Calculations on alpha-Al2O3 (R-3c) with r²SCAN yield an EPC constant λ at an n-type doping level of 0.05 electrons/atom (r2SCAN) of 0.354, a r2SCAN logarithmically averaged phonon energy ħω_log with 0.05 added electrons per atom of 51.0 meV, a r2SCAN-based critical temperature for superconductivity in anisotropic theory under n-type doping of 0.05 electrons per atom of 0.8 K and a superconducting critical temperature T_c with 0.05 added electrons per atom in r2SCAN of 1.0 K.